r²SCAN+rVV10 run on O1 Sb1 Se1 [C2, no. 5] finished: calculated monolayer band gap = 1.84 eV, calculated lowest single-layer direct bandgap = 2.03 eV, calculated monolayer bandgap with SOC = 1.82 eV
HSE06 run on Cr2 Cs2 Se6 U1 [C2/m, no. 12] finished: calculated band gap = 1.75 eV
r2SCAN run on Zr3GaN [Cmcm], (001) surface finished: surface energy per unit area = 2.07 J m-2
r2SCAN run on Al1 Ni2 Pd1 [P4/mmm, no. 123], -1% uniaxial strain along [001] finished: lowest optical-branch frequency at the BZ center (negative for an imaginary mode) = 155.8 cm^-1
r²SCAN+U run on CeVO4 [I41/amd] finished: elastic constant C11 = 201 GPa, elastic constant C12 = 33.8 GPa, elastic constant C13 = 73.8 GPa, elastic constant C33 = 290 GPa, elastic constant C44 = 38.2 GPa, elastic constant C66 = 7.5 GPa
r2SCAN run on P1 Se1 Y1 [Pnma, no. 62] finished: mean Bader atomic volume of yttrium = 14.4 Å³, mean Bader atomic volume of phosphorus = 21.7 Å³, mean Bader atomic volume of selenium = 27.9 Å³
r²SCAN+rVV10 with HSE06 band edges run on Ag (111) in contact with WO3 (001) finished: Schottky barrier Φ_n = 0.34 eV
r2SCAN run on Ag1 Pd6 Se8 [R-3, no. 148] finished: abs. cross section per particle volume (small sphere in water, 400–700 nm) = 22 μm²/μm³, abs. cross section per particle volume (small sphere in water, 700–1350 nm) = 5.6 μm²/μm³